Simulation summary

InNi8Ca3 (R3m) was studied in r²SCAN, where its nearest neighbours (Ni–Ni) equals 2.44 Å, its nearest neighbours (Ca–Ni) equals 2.86 Å and its nearest neighbours (Ni–In) equals 2.89 Å.
Within r²SCAN, Al2Mn (Cmcm) is found to have a nearest neighbours (Al–Al) of 2.63 Å and a nearest neighbours (Mn–Al) of 2.66 Å.
C9H13Cl2N3O (P-1) was studied in r2SCAN+rVV10, where its nearest neighbours (H–O) equals 0.98 Å, its nearest neighbours (H–N) equals 1.04 Å, its nearest neighbours (C–H) equals 1.08 Å, its nearest neighbours (C–N) equals 1.33 Å, its nearest neighbours (C–C) equals 1.37 Å and its nearest neighbours (H–Cl) equals 2.05 Å.
tantalum(V) oxide (C2/m) was studied in r2SCAN+rVV10, where its nearest neighbours (Ta–O) equals 1.86 Å.
Within r²SCAN, Ni6Er3Si2 (Im-3m) is found to have a nearest neighbours (Ni–Si) of 2.38 Å and a nearest neighbours (Er–Ni) of 2.77 Å.
Within r²SCAN, CsW2O6 (Fd-3m) is found to have a nearest neighbours (W–O) of 1.93 Å and a nearest neighbours (Cs–O) of 3.26 Å.
catamarcaite (Cu6GeWS8) was studied in r²SCAN, where its nearest neighbours (Ge–S) equals 2.25 Å, its nearest neighbours (W–S) equals 2.25 Å and its nearest neighbours (Cu–S) equals 2.28 Å.
Within r2SCAN+rVV10, ZnGdKS3 (Cmcm) is found to have a nearest neighbours (Zn–S) of 2.29 Å, a nearest neighbours (Gd–S) of 2.76 Å and a nearest neighbours (K–S) of 3.21 Å.
Within r²SCAN, Fe5VZr4 (P4/mmm) is found to have a nearest neighbours (V–Fe) of 2.62 Å and a nearest neighbours (Zr–Fe) of 2.74 Å.
SrTe2O5 (P2_1/c) was studied in r²SCAN, where its nearest neighbours (Te–O) equals 1.85 Å and its nearest neighbours (Sr–O) equals 2.47 Å.
La2CoCuGa (P21/m) was studied in r²SCAN, where its nearest neighbours (Co–Co) equals 2.36 Å, its nearest neighbours (Cu–Ga) equals 2.47 Å and its nearest neighbours (La–Co) equals 2.84 Å.
Within r2SCAN+rVV10, C5H6LiN3O3 (P2_1/c) is found to have a nearest neighbours (O–H) of 0.97 Å, a nearest neighbours (N–H) of 1.01 Å, a nearest neighbours (C–H) of 1.08 Å, a nearest neighbours (C–O) of 1.26 Å, a nearest neighbours (C–N) of 1.33 Å and a nearest neighbours (Li–O) of 1.98 Å.
C10H8F3NO3S (P2_1) was studied in r2SCAN+rVV10, where its nearest neighbours (C–H) equals 1.08 Å, its nearest neighbours (C–O) equals 1.21 Å, its nearest neighbours (C–F) equals 1.32 Å, its nearest neighbours (C–C) equals 1.39 Å, its nearest neighbours (C–N) equals 1.39 Å and its nearest neighbours (O–S) equals 1.47 Å.
Al3InZn4Sr2 (P-4m2) was studied in r²SCAN, where its nearest neighbours (Zn–Al) equals 2.56 Å, its nearest neighbours (Zn–In) equals 2.72 Å and its nearest neighbours (Sr–Zn) equals 3.35 Å.
Within r2SCAN+rVV10, C24H14 (P2_1/c) is found to have a nearest neighbours (C–H) of 1.08 Å and a nearest neighbours (C–C) of 1.37 Å.
Within r²SCAN, RhYSr3O6 (R-3c) is found to have a nearest neighbours (Rh–O) of 2.08 Å, a nearest neighbours (Y–O) of 2.27 Å and a nearest neighbours (Sr–O) of 2.52 Å.
Pd2Rh3Fe3 (Immm) was studied in r²SCAN, where its nearest neighbours (Fe–Pd) equals 2.49 Å and its nearest neighbours (Fe–Rh) equals 2.56 Å.
KGe3AsP2 (Pmc2_1) was studied in r2SCAN+rVV10, where its nearest neighbours (Ge–P) equals 2.31 Å, its nearest neighbours (Ge–As) equals 2.44 Å and its nearest neighbours (K–P) equals 3.23 Å.
Within r²SCAN, RhSr2F8 (C2/m) is found to have a nearest neighbours (Rh–F) of 1.88 Å and a nearest neighbours (Sr–F) of 2.39 Å.
Within r²SCAN, AlIrNiNb (I-4m2) is found to have a nearest neighbours (Nb–Ir) of 2.67 Å, a nearest neighbours (Nb–Ni) of 2.67 Å and a nearest neighbours (Ni–Al) of 2.67 Å.
Within r2SCAN+rVV10, C12H20N2O5 (P-1) is found to have a nearest neighbours (H–O) of 0.98 Å, a nearest neighbours (H–N) of 1.02 Å, a nearest neighbours (C–H) of 1.08 Å, a nearest neighbours (C–O) of 1.25 Å and a nearest neighbours (C–N) of 1.32 Å.
Within r²SCAN, Sn3GaAg12 (P4/mmm) is found to have a nearest neighbours (Ag–Ag) of 2.86 Å, a nearest neighbours (Ag–Ga) of 2.86 Å and a nearest neighbours (Ag–Sn) of 2.97 Å.
Zn4Pd3Ir (P4/mmm) was studied in r²SCAN, where its nearest neighbours (Ir–Zn) equals 2.59 Å and its nearest neighbours (Pd–Zn) equals 2.61 Å.
Zn9Pd2Sr3 (Immm) was studied in r²SCAN, where its nearest neighbours (Zn–Zn) equals 2.56 Å, its nearest neighbours (Pd–Zn) equals 2.60 Å and its nearest neighbours (Sr–Zn) equals 3.11 Å.